formula  symmetry  theory  remark  total magnetic moment per formula unit [Bohr magnetons]
IrCo3Ni2  Amm2  LDA  -  6.33
AgF7V  P21, No. 4  r2SCAN+U  -  0.21
Br5CaClMn  P1, No. 1  HSE06  another spin order may be lower  3.00
CoNiCu4  P2/m  LDA  another spin order may be lower  1.56